DFT results

Hf₂Te₃ (R3̄) by r2SCAN+rVV10 -> lightness (L*) 66, colour parameter a* -3, CIELAB b* 3, C* 4
SrAl₂ (Imma), (0 1 1)-oriented surface, Sr termination above Al by r²SCAN -> isotropic surface stress f (tensile positive) 0.9 N/m
AsP (P2/m) by r2SCAN+rVV10 -> real dielectric function ε1(633 nm) 15, imaginary dielectric function ε2(633 nm) 9.9
BeCdSnPbAs4 (C2) by LDA -> computed bandgap 0.00 eV
Tl₃VSe₄ (I4̄3m), Br incorporated on the Se sublattice (Br_Se) by r2SCAN+rVV10 with HSE06 band edges -> ZPL (h⁺ capture at q = 0) 1.40 eV, Franck–Condon shift for hole capture at charge 0 0.31 eV, ⟨ħω⟩ (h⁺ capture, initial q = 0) 23 meV, lower-bound Huang-Rhys factor for capture of a hole by the defect with charge 0 13.6, classical hole capture barrier (q = 0) 0.94 eV, PL peak position for radiative hole capture by the 0 charge state 1.09 eV
Ni₂RuZnN (P4/mmm) by r²SCAN -> 2p orbital population per N atom (occupied states) 4.2, occupied N 2p band center relative to the Fermi level -7.47 eV
Pnma SrCaGe(001)/R3̄m RbTbSe₂(112̄0) by r2SCAN+rVV10 with HSE06 band edges (remark: 4f levels left out) -> VBO (SrCaGe relative to RbTbSe₂) 2.27 eV, CBO (SrCaGe relative to RbTbSe₂) 0.59 eV
GaAl₂B₂P₅ (R3m) by PET-MAD-S 1.6 (machine-learned potential) -> B0 104 GPa
scandium sesquioxide (R3̄c), temperature: 300 by Boltzmann equation in the hybrid HSE06 -> mean phonon thermal conductivity at 300 K from Boltzmann transport with the HSE06 hybrid functional 15.78 W/m·K, lattice thermal conductivity along the least conductive direction at 300 K (BTE, HSE06) 15.77 W/m·K, ratio of largest to smallest principal lattice thermal conductivity at 300 K from the phonon Boltzmann equation at the HSE06 level 1.00, average phonon linewidth-to-frequency ratio at 300 K from the Boltzmann transport equation with HSE06 1.39 %, coherence fraction κC/κL at 300 K (HSE06, BTE) 3.12 % [expt.: Sc2O3 (cubic, Ia-3): thermal conductivity = 18 W/(m K)]
Pnnm OsAs₂(010)/Pn3̄m Cu₂O(111) by r2SCAN+rVV10 -> interface separation energy 1.68 J/m2, shortest film–substrate distance 2.28 angstrom, interface dipole 0.237 eV
cubic zinc monoselenide, Zn vacancy next to H at an interstitial site (V_Zn–Hᵢ) by HSE06 (remark: the host may rearrange around v_Zn–H_i(+1)) -> metastable ε(+1/0) − Ev 0.31 eV, metastable Ec − ε(+1/0) 2.11 eV
ordered In₀.₅Ga₀.₅S₀.₅Se₀.₅ (R3m), (0001)-plane biaxial strain: -2% by HSEsol -> computed direct band gap 1.834 eV